Simulation summary

Task: estimate the r2SCAN+rVV10 result for Br₅EuRb₂ (Pnma).
Answer: spin splitting between the valence band edges 0.12 eV and energy of the other spin channel's band edge above the conduction band minimum 4.43 eV

Task: estimate the r2SCAN+rVV10 result for AlBiSe₃ (Ama2).
Answer: first-order pressure coefficient of the electronic gap -71.1 meV/GPa, calculated band-gap deformation potential dE_g/d ln V 1.53 eV, calculated slope of the minimum direct gap vs. ln(V/V0) 4.16 eV and bulk modulus 21.5 GPa